First-principles data

compound  symmetry  case  method  result
CaSb4Te7  P-3m1  at 300 K  r2SCAN+rVV10  100 × F$_{cubic}$/F$_{harmonic}$ at classical thermal displacements 21; % of heat-carrying phonon scattering from 4ph processes 9; percentage contribution of tunneling to thermal conductivity 12
cubic CuI (110) grown on P$_2$O$_5$ (100)  -  -  r2SCAN+rVV10 with HSE06 band edges  hole barrier from the film into the substrate 5.36 eV; electron barrier from the substrate into the film 0.311 eV
AgNi$_4$Pt$_5$  P4/mmm  -  PBEsol  magnetic moment per atom 0.39 μB/atom
TaAs (101) on top of β-MoTe$_2$ (001)  -  -  r2SCAN+rVV10  work of separation per unit area 0.97 J/m²; shortest nearest-neighbour distance across the interface 2.70 angstrom; contact potential V$_c$ -0.30 eV